First-principles data

* rutile TiO2 [P42/mnm]: MACE-MPA-0+D3(BJ) (machine-learned potential) cell volume V 62.86 Å³, number of atoms in the cell 6
* rhombohedral VRu₃IrBe₃ [#166]: DFT (r2SCAN) cell volume V (hexagonal axes, Z = 3) 275.0 Å³
* rhombohedral LiBiSe₃ [#167]: DFT (PBEsol) cell volume V (hexagonal axes, 30 atoms) 722.0 Å³
* inverse spinel MgGa₂O₄ [#74]: SevenNet-0+D3(BJ) (machine-learned potential) cell volume V (28 atoms) 288.8 Å³
* tetragonal BaNi₂As₂ [#139]: DFT (PBEsol) cell volume V (Z = 2) 194.4 Å³
* tetragonal InTiO [#129]: DFT (r2SCAN) cell volume V 96.42 Å³, number of formula units Z 2, volume per atom 16.07 Å³
* altaite (PbTe): DFT (PBEsol) cell volume V (Z = 4) 267.5 Å³
* monoclinic Y₂Co₁₇C [#12]: DFT (r2SCAN) cell volume V 489.2 Å³, number of atoms in the cell 40